DFT results

At the GGA-PBEsol level, tetragonal Hf2NbCN2 [I4mm, No. 107] shows a unit-cell volume of 135.8 Å³ and a number of formula units Z of 2.
At the PET-MAD-S 1.6 (machine-learned potential) level, trigonal Mg2Y3In [P-3m1, No. 164] shows a cell volume of 162.6 Å³, a number of atoms in the cell of 6 and a volume per atom of 27.10 Å³.
At the r²SCAN level, SrPd9Ge3 [C2/m] shows a unit-cell volume (Z = 2) of 426.4 Å³ and a volume per atom of 16.40 Å³.
According to r²SCAN, orthorhombic Bi4WO8Te [Ima2, No. 46] has a unit cell volume (Z = 4) of 911.1 Å³.
According to r²SCAN, trigonal SrCd3Au4 [P3m1, No. 156] has a cell volume V (Z = 1) of 184.7 Å³.
According to PET-OMAD-S (machine-learned potential), hexagonal Y5Pb3 [P63/mcm, No. 193] has a cell volume V of 454.5 Å³ and a number of formula units Z of 2.
According to PBEsol+D3(BJ), triclinic B5P2AsSb2 [P1, No. 1] has a conventional cell volume (10 atoms) of 138.9 Å³.
According to r²SCAN, tetragonal ZrGa2 [P4/nmm, No. 129] has a conventional cell volume (Z = 2) of 106.6 Å³.
According to r²SCAN, monoclinic CuAgZn4Al2Se8 [Cm, No. 8] has a volume of the unit cell of 738.0 Å³, a number of atoms in the cell of 32 and a volume per atom of 23.06 Å³.
According to HSE, FrScTe2 [P63/mmc] has a unit cell volume of 294.2 Å³ and a number of atoms in the cell of 8.
According to LDA, spinel FeRh2S4 has a unit cell volume (56 atoms) of 845.0 Å³ and a volume per atom of 15.09 Å³.
At the r²SCAN level, tetragonal Ti2CoAu [P4/mmm, No. 123] shows a unit cell volume (Z = 1) of 60.61 Å³.
At the vdW-DF-cx level, orthorhombic Ag2Nb(S2)(P2S6) [Pnma, No. 62] shows a conventional cell volume of 2149 Å³ and a number of formula units Z of 8.
At the GGA-PBEsol level, cubic TaRuFeIn [F-43m, No. 216] shows a conventional cell volume (Z = 4) of 237.0 Å³.
At the rVV10 level, rhombohedral VMn3Te8 [R-3m, No. 166] shows a unit cell volume (hexagonal axes) of 985.0 Å³ and a number of formula units Z of 3.
At the r²SCAN level, tetragonal Fr2PuO4 [I4/mmm, No. 139] shows a conventional cell volume (Z = 2) of 301.0 Å³.
According to r²SCAN, tetragonal Pb2CaAsBr2Cl [P4/mmm, No. 123] has a unit cell volume (Z = 1) of 222.2 Å³.
According to r²SCAN+rVV10, monoclinic InSb3STe5 [Cm, No. 8] has a conventional cell volume (20 atoms) of 625.1 Å³.
According to r²SCAN, CaZrO3 [R-3c] has a unit-cell volume (hexagonal axes, 30 atoms) of 396.3 Å³.
According to HSE, orthorhombic MgSnO3 [Pnma, No. 62] has a unit cell volume (Z = 4) of 218.3 Å³ and a volume per atom of 10.92 Å³.
At the PET-MAD-S 1.6 (machine-learned potential) level, tetragonal Rb2NaLiSe2 [P-4m2, No. 115] shows a cell volume of 173.2 Å³ and a number of formula units Z of 1.
According to SevenNet-l3i5 (machine-learned potential), BaLaN [P4/nmm] (remark: doubtful: it relaxed to a cell whose proportions differ from the given one's by over 8%) has a cell volume V of 199.7 Å³ and a number of atoms in the cell of 6.
At the GGA-PBEsol level, tetragonal Ba2ScO3Cl [P4/nmm, No. 129] shows a unit cell volume of 254.8 Å³, a number of atoms in the cell of 14 and a volume per atom of 18.20 Å³.
According to r²SCAN, monoclinic Tb2Fe14Ga3C2 [C2/m, No. 12] has a unit-cell volume of 552.7 Å³ and a number of formula units Z of 2.
According to r²SCAN, tetragonal MgLa2TlN [P4/mmm, No. 123] has a unit cell volume (Z = 1) of 120.0 Å³.
According to r²SCAN+D3(BJ), monoclinic As4Se3Te3 [Cm, No. 8] has a volume of the conventional unit cell of 516.2 Å³, a number of atoms in the cell of 20 and a volume per atom of 25.81 Å³.
At the GGA-PBEsol level, hexagonal Pd2Sn [P63/mmc, No. 194] shows a volume of the unit cell of 98.52 Å³ and a number of atoms in the cell of 6.
At the rev-vdW-DF2 level, rhombohedral MnSnS3 [R3m, No. 160] shows a unit cell volume (hexagonal axes) of 301.1 Å³, a number of atoms in the cell of 15 and a volume per atom of 20.07 Å³.
At the r²SCANh level, orthorhombic AlSb3O6 [Cmc21, No. 36] shows a unit cell volume of 629.6 Å³, a number of atoms in the cell of 40 and a volume per atom of 15.74 Å³.
At the PET-OMAD-S (machine-learned potential) level, tetragonal Al5AsSb4 [I-4m2, No. 119] shows a unit cell volume of 556.0 Å³, a number of formula units Z of 2 and a volume per atom of 27.80 Å³.
According to GGA-PBEsol, trigonal Ni4Cu3Sn7 [P3m1, No. 156] has a volume of the conventional unit cell (14 atoms) of 272.2 Å³.
According to B3LYP, cubic Cs2AgBiBr6 has a cell volume (Z = 4) of 1580 Å³ and a volume per atom of 39.49 Å³.